DFT results

| Crystal | Space group | Functional | Cell volume V [Å³] | Number of atoms in the cell |
|---|---|---|---|---|
| MgZn2SSe2 | Immm | PBEsol | 216.4 | 12 |